Calculated properties

Within r2SCAN+rVV10 with HSE06 band edges, a vertical Mo₀.₅W₀.₅S₂/MoSe₂ heterostructure of monolayers is found to have an electron barrier from the lower sheet into the upper of -0.217 eV.
Within r2SCAN, cubic LiHfNiAl intermetallic in F-43m, no. 216 is found to have a distance to the next valence band of 0.37 eV.
Within r2SCAN, orthorhombic CuCrHfS₄ (copper chromium hafnium sulfide) in Imma, no. 74 is found to have a sizes of spin moments (with spin-orbit coupling, Cr) of 2.76 μB.
Within r2SCAN, tetragonal Zr₂As (zirconium arsenide) in I4/mmm, no. 139 is found to have an energy of formation of -1.01 eV per atom.
Co substituting for Mg (Co_Mg) in trigonal BaSr₂MgSi₂O₈ in P-3m1, no. 164 was studied in r2SCAN with HSE06 band edges (remark: further charges may be stable), where its zero phonon line (hole capture at charge -1) equals 4.58 eV, its relaxation energy (hole capture at charge -1) equals 1.15 eV, its mean phonon energy (hole capture at charge -1) equals 67 meV, its lower bound on the Huang Rhys factor (hole capture at charge -1) equals 17.1, its classical barrier to nonradiative capture (hole capture at charge -1) equals 2.56 eV and its emission peak if radiative (hole capture at charge -1) equals 3.43 eV.
Within r2SCAN+D3(BJ)-ATM, Ca3PBr3 in Pm-3m is found to have an energy of formation of -2.17 eV per atom.
tetragonal ScMnRuSi₂ (scandium manganese ruthenium silicide) in I-4m2, no. 119 was studied in r2SCAN + spin-orbit coupling, where its orbital moments (spins along a, Ru) equals 0.003 μB.
Within r2SCAN, orthorhombic IrAu₂Zn₈ intermetallic in Immm, no. 71 is found to have a reflectance (450 nm) of 56 %, a reflectance (550 nm) of 56 %, a reflectance (633 nm) of 60 % and a reflectance (650 nm) of 64 %.
rhombohedral bismuth(III) telluride (Bi₂Te₃) in R3m, no. 160 (for T = 600 K) was studied in r2SCAN+rVV10, where its median speed (heat carriers along the best direction) equals 1.1 km/s and its median lifetime (heat carriers along the best direction) equals 15 ps.
Within r2SCAN+D4, tetragonal LaBiOSe₂ in P4/nmm, no. 129 is found to have an energy of formation of -1.94 eV per atom.
orthorhombic Cs₂RbMgF₅ (cesium rubidium magnesium fluoride) in Immm, no. 71 was studied in r2SCAN shifted to the HSE06 gap, where its onset of direct absorption at 1 per μm equals 7.85 eV, its calculated onset above band gap equals 0.19 eV, its onset of direct absorption at 10 per μm equals 8.53 eV, its direct absorption at 589 nm equals 0.00 per μm and its efficiency of an ideal solar cell 0.5 μm thick by direct absorption equals 0.0 %.
triclinic Tl₂GaTiCl₆ (thallium gallium titanium chloride) in P-1, no. 2 was studied in HSE06, where its calculated least direct gap equals 2.60 eV and its calculated band gap with spin-orbit coupling equals 2.44 eV.